r²SCAN predicts that Ag2Zn3Al2 (space group C2/m) has a states at the Fermi level of 0.30 per eV per atom.
r²SCAN predicts that trigonal Y3Cu2Au (space group P-3m1, no. 164) has a states at the Fermi level of 0.50 per eV per atom.
r²SCAN gives monoclinic Fe3Co (space group P2_1/m, no. 11) a states at the Fermi level of 0.42 per eV per atom.
r²SCAN gives Sr2Co2CP2 (space group C2/m) a states at the Fermi level of 0.43 per eV per atom.
r²SCAN+rVV10 predicts that tetragonal In4SnTe5 (space group I4/mmm, no. 139) has a states at the Fermi level of 0.50 per eV per atom.
r²SCAN gives CaB2C (space group P42/mbc) a states at the Fermi level of 0.24 per eV per atom.
r²SCAN predicts that YScAs2 (space group R-3m) has a states at the Fermi level of 0.094 per eV per atom.
r²SCAN predicts that tetragonal Y2CdGe2 (space group P4/mbm, no. 127) has a states at the Fermi level of 0.29 per eV per atom.